First-principles data

We ran r²SCAN on tetragonal NiIr₂Si (I4/mcm, #140) and found that its shear modulus is 108 GPa, its Young's modulus is 286 GPa, its Poisson ratio is 0.33, its density is 15.1 g/cm³, its hydrostatic bulk modulus is 276 GPa and its universal anisotropy index is 0.40.

We ran r²SCAN+rVV10 on orthorhombic CrSBr (Pmmn, #59) and found that its nearest neighbours (Cr–S) is 2.39 Å and its nearest neighbours (Cr–Br) is 2.50 Å.

We ran r²SCAN on orthorhombic Al₄AgSr (Cmcm, #63) and found that its width of hyperbolic range is 0.00 eV and its mean interband ε2 from 800 to 2500 nm is 48.

When orthorhombic C₄H₆ClLiN₂ (Pca2₁, #29) is calculated with r²SCAN, the powder d is 0.52 pm/V, the largest d with pump and harmonic polarised alike is 0.81 pm/V and the Miller ratio is 0.247 pm/V.

We ran r²SCAN+rVV10 on In₂O₃-SnO₂-ZnO glass (35.1 mol% In₂O₃ and 27 mol% ZnO, balance SnO₂) (remark: a learned potential made the glass) and found that its harmonic heat capacity (500 K) is 0.440 J/(g K) and its harmonic heat capacity (600 K) is 0.453 J/(g K).

We ran r²SCAN on Sr2SiF8 (C2/m) (remark: has imaginary modes; without LO-TO splitting) and found that its top optical phonon is 811 cm-1.

When orthorhombic Ag₇Pt₃ (Amm2, #38) is calculated with r²SCAN, the absorption of a small sphere in water (400 to 700 nm) is 20 μm²/μm³ and the absorption of a small sphere in water (700 to 1350 nm) is 4.9 μm²/μm³.

We ran r²SCAN+U on a randomly substituted solid solution of LuₓY₁₋ₓVO₃ (x = 0.125) (Pnma, #62) and found that its mean nearest neighbour distances (Lu–O) is 2.40 Å and its mean nearest neighbour distances (Y–O) is 2.42 Å.